Compound & Space group & System & Method & Result \\
\hline
CoGe2MnSc & #119 & - & DFT-r2SCAN & average interband ε₂ between 800 and 2500 nm 29 \\
Gd2IrLiO6 & #14 & - & DFT-r2SCAN & Gd-5d N(E_F) per eV per Gd atom 0.016; Gd-4f N(E_F) per eV per Gd atom 0.003; Ir-5d N(E_F) per eV per Ir atom 0.34; O-2p N(E_F) per eV per O atom 0.044 \\
La4YSe5 & I4/m & - & r2SCAN+rVV10 & CIELAB lightness 61; a* value 4; yellowness (b*) 23; chroma (C*_ab) 24 \\
BiGe3La2Pt4 & #115 & - & DFT-r2SCAN & V_zz(La) 6.12 ×10²¹ V/m²; quadrupole asymmetry parameter for lanthanum 0.29; absolute value of the nuclear quadrupole coupling constant of lanthanum 30.5 MHz; highest NQR transition frequency for La 6.47 MHz; V_zz(Bi) -32.9 ×10²¹ V/m²; quadrupole asymmetry parameter for bismuth 0.00 \\
As3BaNi4 & #123 & - & DFT-r2SCAN & Im ε_inter at ħω = 0.5 eV 62; Im ε_inter at ħω = 0.75 eV 34; Im ε_inter at ħω = 1 eV 24; Im ε_inter at ħω = 1.25 eV 20; Im ε_inter at ħω = 1.5 eV 21; Im ε_inter at ħω = 2 eV 11 \\
Ba2Cu3O2Se2 (100) surface & #139 & d_slab = 4.0 Å & DFT-HSE06 & computed VBM–CBM gap 0.00 eV \\
C12H17NO4 & #15 & - & r2SCAN+rVV10 & volume per atom 8.6 Å^3/atom \\
maslovite (BiPtTe) & - & - & DFT-r2SCAN & photon-energy span of the hyperbolic band 0.00 eV; C* 4; color coordinate L* 78; a* (+ red, − green) 2; b* (yellowness/blueness) -3; minimum plasma frequency over polarization directions 3.85 eV \\
Cu3GeIn2 & #191 & same cell size and shape as Ni3In2Ge & MACE-MPA-0 (machine-learned potential) & frequency of the lowest Γ-point optical mode (negative values denote imaginary frequencies) 23.14 cm-1 \\
MoPd3 & R-3m & (10-10) surface, 7.9 Å film & HISS & work function 4.65 eV \\
Pd4Pt5Rh & #123 & - & DFT-r2SCAN & ⟨q_Bader⟩(Rh) 0.26 e; ⟨q_Bader⟩(Pd) 0.13 e; ⟨q_Bader⟩(Pt) -0.15 e \\
O2SeTm2 & #164 & - & DFT-HSE06 & net magnetic moment μ 0.80 μB per atom \\